DFT results

CoBO3 in #167; r2SCAN+U; second-order elastic constant C11 551 GPa; second-order elastic constant C12 148 GPa; second-order elastic constant C13 126 GPa; second-order elastic constant C33 334 GPa; second-order elastic constant C44 149 GPa; second-order elastic constant C14 42.9 GPa
ZnMnP2O7 in P21/c; r2SCAN+U; ratio of bulk modulus to shear modulus 2.38; longitudinal wave speed c_L 7.02 km s⁻¹; sound velocity v_T (shear mode) 3.65 km s⁻¹; average speed of sound 4.08 km s⁻¹; Debye temperature θ_D 540 K; theoretical minimum κ_L 1.6 W/m·K
CrSbSe in #198, T/K = 300; r2SCAN; cubic-to-harmonic force ratio in percent at classical thermal displacements 17; percentage contribution of four-phonon processes to the scattering of heat-carrying phonons 4; wave-like tunneling share of κ_L in percent 1
TlUSeS2 in #59; r2SCAN+rVV10; electron effective mass 1.30 m0